## Al2BaSiS6 (P1), evaluated at temperature T = 600 K
r2SCAN results
grain-interior phonon thermal conductivity parallel to a at 100 nm grain size: 0.67 W/mK
lattice contribution to the thermal conductivity along b within one grain of size 100 nm: 0.72 W/mK
lattice thermal conductivity along the c axis within a single 100 nm grain: 0.65 W/mK